| formula | space group | case | functional | VBM depth below vacuum [eV] |
|---|---|---|---|---|
| CdIn2GeN4 | Pmn21 | (110) surface | r²SCAN | 5.2 |
| Ba2CaWO6 | I4/m | (001) surface, ending in O over 2 Ba, from the bulk band edges | r²SCAN | 4.6 |
| (100)-oriented CsLi2Sb surface | #59 | 14.3 Å thick | HSE06 | 3.7 |
| (001)-oriented ordered Ge0.3125Si0.6875 surface | #8 | top layer Ge, then Ge and Ge, from the bulk band edges | r²SCAN | 4.6 |